Q: What does r2SCAN give for Tl on α-Ga2O3(11-20)?
A: The interface energy is 1.41 J/m².

Q: What does r2SCAN give for an ErAu/Si(001) Schottky junction?
A: The interface energy is 0.55 J/m².

Q: What does r2SCAN give for Li on InGaAs2(110)?
A: The interface energy is -3.18 J/m².

Q: What does r2SCAN give for a Tb/InGaP₂(001) Schottky junction?
A: The interface energy is -3.66 J/m².